Simulation summary

BSF [Amm2] was studied in HSE06+BSE, where its Eb^exc of the direct-exciton ground state equals 1.632 eV and its excitation energy of the lowest-lying bright excitonic state equals 2.425 eV.
O8SnTiZr2 [C222, no. 21] was studied in HSE06+BSE, where its Eb^exc of the direct-exciton ground state equals 1.163 eV, its excitation energy of the lowest-lying bright excitonic state equals 4.087 eV and its index of refraction n at a wavelength of 589 nm accounting for electron-hole attraction equals 2.112.
O8PbSrV2 [P-3, no. 147] was studied in HSE06+BSE, where its Eb^exc of the direct-exciton ground state equals 1.096 eV, its excitation energy of the lowest-lying bright excitonic state equals 3.011 eV and its index of refraction n at a wavelength of 589 nm accounting for electron-hole attraction equals 2.136.
C8H26Al2N4 [P-1, no. 2] (pressurized to 1.5 GPa) was studied in G0W0+BSE, where its Eb^exc of the direct-exciton ground state equals 0.974 eV, its excitation energy of the lowest-lying bright excitonic state equals 5.375 eV and its index of refraction n at a wavelength of 589 nm accounting for electron-hole attraction equals 1.702.
Within G0W0+BSE, scheelite scandium vanadate (-0.75% equibiaxial strain in (001)) is found to have an Eb^exc of the direct-exciton ground state of 0.788 eV, an excitation energy of the lowest-lying bright excitonic state of 3.621 eV and an index of refraction n at a wavelength of 589 nm accounting for electron-hole attraction of 2.403.
Ba2Br2CN2 [C2/m, no. 12] (-0.5% equibiaxial strain in (001)) was studied in HSE06+BSE, where its Eb^exc of the direct-exciton ground state equals 1.146 eV and its index of refraction n at a wavelength of 589 nm accounting for electron-hole attraction equals 1.996.
Within HSE06+BSE, Ca4F3H5 [P-43m, no. 215] is found to have an Eb^exc of the direct-exciton ground state of 1.070 eV, an excitation energy of the lowest-lying bright excitonic state of 3.539 eV and an index of refraction n at a wavelength of 589 nm accounting for electron-hole attraction of 1.991.
CH3PbNO [Pnma, no. 62] was studied in HSE06+BSE, where its Eb^exc of the direct-exciton ground state equals 0.845 eV, its excitation energy of the lowest-lying bright excitonic state equals 3.985 eV and its index of refraction n at a wavelength of 589 nm accounting for electron-hole attraction equals 1.962.
An atomically thin sheet of Mo2S3Te [C2/m, no. 12] (thickness 1 layer) was studied in HSE06+BSE, where its Eb^exc of the direct-exciton ground state equals 0.515 eV and its excitation energy of the lowest-lying bright excitonic state equals 1.570 eV.